Calculated properties

Within DFT-HSE06, cubic calcium yttrium oxide CaY2O4(311) surface in Fd-3m, #227 (top layer half a layer of Y, then 3 O, from the bulk band edges) is found to have a surface electron affinity of -0.03 eV.
Within DFT-r2SCAN, trigonal Ga4NP2As(11-20) surface in P3m1, #156 (3.7 Å thick film) is found to have a surface electron affinity of 3.26 eV.
monoclinic strontium calcium oxide Sr5CaO6(10-1) surface in C2/m, #12 (top layer Sr5CaO6, then Sr5CaO6, from the bulk band edges) was studied in DFT-r2SCAN, where its surface electron affinity equals 0.19 eV.
Within DFT-r2SCAN, rhombohedral scandium indium oxide ScInO3(0001) surface in R-3, #148 (top layer In, then 3 O, from the bulk band edges) is found to have a surface electron affinity of 2.50 eV.
Within r2SCAN+rVV10, hexagonal LiClO4·3H2O(11-20) surface in P6_3mc, #186 (top layer half a layer of H, then half a layer of H and O, from the bulk band edges) is found to have a surface electron affinity of 1.21 eV.
rhombohedral strontium gallium rhodium oxide Sr3GaRhO6(11-20) surface in R-3c, #167 (top layer 2 Sr, then 2 O, from the bulk band edges) was studied in DFT-r2SCAN, where its surface electron affinity equals -0.16 eV.
The (11-1) surface of Cd2Ge2AsP3 in C2 (ending in As over CdGe, from the bulk band edges) was studied in DFT-HSE06, where its surface electron affinity equals 4.13 eV.
Within DFT-r2SCAN, monoclinic potassium silver gold sulfide K2AgAuS2(010) surface in C2/m, #12 (9.5 Å thick film) is found to have a surface electron affinity of 2.14 eV.